Calculated properties

ScAl2N3 [P3m1], at 8 GPa; HSE12; calculated band gap E_g: 4.55 eV